Simulation summary

Compound  Symmetry  Method  Unit cell volume [Å³]  Number of atoms in the cell
NaH  P63/mmc  r2SCAN+rVV10  64.68  4